Calculated properties

Calculations on double perovskite CoMnO6Sm2 with r²SCAN+U and HSE06 yield a strongest IR peak position of 445 cm^-1, a band strength A of the most intense IR absorption of 1216 km/mol, a total infrared absorption intensity of 8917 km/mol and a maximum polar LO phonon wavenumber of 678 cm^-1.

Calculations on O4VZr (C2/m) with r²SCAN+U and HSE06 yield a strongest IR peak position of 401 cm^-1, a band strength A of the most intense IR absorption of 1780 km/mol, a total infrared absorption intensity of 8713 km/mol and a maximum polar LO phonon wavenumber of 1025 cm^-1.